Computed values

TaAs (I4_1md), uniaxial [001] strain of +1.5% by SOGGA11 → lowest ω_opt(Γ) (< 0 if imaginary) 114.4 1/cm
α-Ga4GeO8, temperature: 300, grain: 20 by Boltzmann equation in PET-MAD, on a structure that the potential relaxed and DFT didn't → κC/(κP + κC) at 300 K (phonon BTE, ML potential) 2.51 %, Γ_4ph/Γ_total of heat-carrying modes (300 K, BTE, ML potential) 4.7 %, MLIP-BTE mean free path Λ50 at 50% thermal conductivity accumulation at 300 K 50.3 nm, 300 K lattice thermal conductivity (LTC) along a from the Peierls–Boltzmann equation using a machine-learned potential 9.03 W m⁻¹ K⁻¹, lattice thermal conductivity along the b axis at 300 K from the Boltzmann transport equation with a machine-learning potential 22.27 W m⁻¹ K⁻¹, lattice thermal conductivity along the c axis at 300 K (BTE, MLIP) 12.86 W m⁻¹ K⁻¹
TiMoNi (Fmmm) by HSE06 (remark: doubtful: it includes the strain energy of another functional's geometry) → formation enthalpy -0.1 eV/atom
V2Hf3CN4 (P3m1), in the Nb3V2CN4 lattice by HSE06 (remark: doubtful) → largest local spin magnetic moment μ_spin 0.648 μB
LaAlO3 (Cmcm), Al on La's site, site 8e at 0.33 0 0 by r²SCAN with HSE06 band edges → ε(+/0) − Ev 1.30 eV, Ec − ε(+/0) 4.78 eV, ε(0/-) − Ev 5.08 eV, Ec − ε(0/-) 1.00 eV, ε(-/2-) − Ev 5.98 eV, Ec − ε(-/2-) 0.10 eV
TlCdSb (Pnma) by r²SCAN+rVV10 → average volume of cadmium atoms by Bader partitioning 22.4 Å^3, average volume of thallium atoms by Bader partitioning 30.1 Å^3, average volume of antimony atoms by Bader partitioning 33.6 Å^3
C13H14N2O6 (P1) by r²SCAN+SOC → SOC-induced valence-band spin splitting 0.00 meV, CB spin splitting 0.00 meV
Ba2AsS3Br (Pnma) by r²SCAN+rVV10 → per-atom electron population of the occupied Ba(5p) states 6.0, DOS-weighted average of E − E_VBM over occupied Ba 5p states -12.11 eV, per-atom electron population of the occupied As(4s) states 1.7, DOS-weighted average of E − E_VBM over occupied As 4s states -10.45 eV, per-atom electron population of the occupied As(4p) states 2.9, per-atom electron population of the occupied S(3p) states 4.9
Ag2PdSc3 (P4/mmm) by r2SCAN → bare plasma frequency ωpl 5.12 eV, rms Fermi velocity ⟨v_F²⟩^(1/2) 5.17 ×10⁵ m/s, product of electrical resistivity ρ and carrier mean free path λ 10.2 ×10⁻¹⁶ Ω m², ħω_p,min 4.37 eV, highest plasma frequency ωp in any direction 5.46 eV, product of resistivity and electron mean free path along the most favourable axis 9.41 ×10⁻¹⁶ Ω m²
MnAs2 (C2/m) by r2SCAN → per-atom electron population of the occupied Mn(3d) states 5.7, barycentre of the filled part of the Mn 3d band referenced to the Fermi energy -2.75 eV, per-atom electron population of the occupied As(4s) states 1.8, barycentre of the filled part of the As 4s band referenced to the Fermi energy -10.92 eV, per-atom electron population of the occupied As(4p) states 3.5, barycentre of the filled part of the As 4p band referenced to the Fermi energy -3.65 eV
Ru6V5Si (P2/m) by r2SCAN → PDOS(EF) of vanadium 3d orbitals per eV per atom of V 0.84, PDOS(EF) of ruthenium 4d orbitals per eV per atom of Ru 0.43, PDOS(EF) of silicon 3p orbitals per eV per atom of Si 0.16
I-42d CdSnP2(101) on I-42d CdGeAs2(101), fit 2 by r²SCAN+rVV10 with dielectric-dependent hybrid r²SCAN band edges (remark: not checked against measurements) → valence band offset Ev(CdSnP2) − Ev(CdGeAs2) -0.43 eV, conduction band offset Ec(CdSnP2) − Ec(CdGeAs2) 0.40 eV
TlFe(SO4)2 (R-3) by r²SCAN+U → C11 90.8 GPa, C12 9.2 GPa, C13 20.1 GPa, C33 30.0 GPa, C44 22.9 GPa, C14 9.6 GPa
AgCu2PS4 (I-42m) by r2SCAN → VB1–VB2 splitting 0.01 eV
CuTaSi2 (P4/nmm) by HSE06 → calculated band gap 0.0 eV
TaTiSe (P4/nmm) by r²SCAN+rVV10 → modulus of rigidity 49 GPa, Young's modulus (Y) 119 GPa
Ti5InAl4 (P4/mmm) by r2SCAN → principal plasma energy ratio ħω_p,mid/ħω_p,max 1, solar absorptivity of a planar surface 44 %, light transmittance τv of a layer of thickness 200 nm under daylight illumination 0.00 %, plasmonic FOM (−Re ε/Im ε) at 555 nm 0.00, reflectivity at 555 nm 51 %, reflectance difference between polarizations at 555 nm 1 points
TiZrSr2O6 (C2/m) by HSE06+BSE → ground-state direct-exciton binding energy 0.654 eV, n_BSE(589 nm) 2.289
Bi2NiY (P4/nmm) by r2SCAN → maximum ρλ over the transport axes 35.7 ×10⁻¹⁶ Ω m²
AlGaMgTe2Se2 (P1) by r²SCAN+rVV10 → formation energy relative to the convex hull 45 meV atom⁻¹, cohesive energy Ec 3.53 eV/atom, crystal density 4.44 g/cm^3, formation enthalpy with spin-orbit coupling -0.814 eV/atom
Ba2Mg3H10 (C2/m), electrons by HSE06+SOC → S at carrier concentration 1e+18 cm⁻³ and T = 600 K -562 μV K⁻¹, S at carrier concentration 1e+19 cm⁻³ and T = 600 K -366 μV K⁻¹, S at carrier concentration 1e+20 cm⁻³ and T = 600 K -184 μV K⁻¹, S at carrier concentration 1e+21 cm⁻³ and T = 600 K -55 μV K⁻¹
hexagonal AlN (10-10)/6H SiC (10-10) interface by r²SCAN+rVV10 → shortest interatomic distance across the interface 1.76 Å, dipole potential step across the interface -1.82 eV
MoReS2Te2 (Imm2), +1.6% biaxial strain in the (001) plane by SevenNet-0 (machine-learned potential) → volume per atom 23 Å³ per atom
Mg3N2 (Ia-3), copper dopant on a magnesium site, Δμ at the growth limit of lowest defect ΔHf by r²SCAN with HSE06 band edges (remark: further charges may be stable) → midgap formation energy 2.37 eV